First-principles data

Calculations on AlMgO5P (P21/c) (at 300 kelvin) with r²SCAN yield a lattice thermal conductivity of 9.9 W/(m K), an isotopically pure lattice thermal conductivity of 10 W/(m K), a lattice thermal conductivity in 100 nm grains of 5.8 W/(m K), a lattice thermal diffusivity of 4.7 mm²/s, an isochoric heat capacity of 2.11 MJ/(m³ K) and a heat capacity weighted anharmonic linewidth percent of frequency of 1.2.
Calculations on Ba3N3Ti (P63/m) with r²SCAN yield a shear modulus of 12 GPa and a Young's modulus of 31 GPa.
With r²SCAN, we obtain for Au2LaSi (Cmcm) a states at the Fermi level per eV per atom of its element (La 5d) of 0.61, a states at the Fermi level per eV per atom of its element (La 4f) of 0.090, a states at the Fermi level per eV per atom of its element (Au 5d) of 0.13 and a states at the Fermi level per eV per atom of its element (Si 3p) of 0.63.
With HSE06 with spin–orbit coupling, we obtain for electrons in AgGaS3Zn (Cm) a Seebeck coefficient at 900 K (doping 1e+18 per cm³) of -438 μV/K, a Seebeck coefficient at 900 K (doping 1e+19 per cm³) of -246 μV/K and a Seebeck coefficient at 900 K (doping 1e+20 per cm³) of -95 μV/K.
Calculations on CoGaV6 (Pm-3) with r²SCAN yield a density of 7.03 g/cm³, an energy above competing phases of 37 meV/atom and a cohesive energy of 4.63 eV/atom.
Calculations on In on Ga's site next to P on N's site in wurtzite GaN (P63mc) with HSE06 yield a net spin moment (charge +2) of 0 μB, a net spin moment (charge +1) of 1 μB and a net spin moment (charge 0) of 0 μB.
With HSE06, we obtain for the (10-14) face of ilmenite lithium metaniobate (O termination above 2 O, from the bulk band edges) a surface ionization energy of 8.7 eV.
With r2SCAN+rVV10, we obtain for AlCuTe4Zn2 (I-4) a net moment of 0.0 μB per atom.
Calculations on CuKNaO7P2 (P21/c) with r²SCAN yield an elastic constant (C46) of 1.4 GPa.
Calculations on Al4FeMn3 (P4/mmm) (ε_[001] = -4.5%, uniaxial) with PBEsol+SOC yield a theoretical band gap of 0.0 eV.
With r²SCAN, we obtain for Sc3Te (P21/m) a field gradient Vzz (Te) of -13.5 ×10²¹ V/m² and a field gradient's asymmetry (Te) of 0.48.
With r²SCAN, we obtain for AcPd2Al3 (P6/mmm) a volume of 19 Å³ per atom.